First-principles data

With r2SCAN+rVV10, we obtain for As1 Sb1 Sn3 (P-3m1) a unit cell volume (80 atoms) of 2217 Å³.
Calculations on Fe1 Mn6 N2 Zn1 (P4/mmm) with r2SCAN yield a unit cell volume (10 atoms) of 122.0 Å³.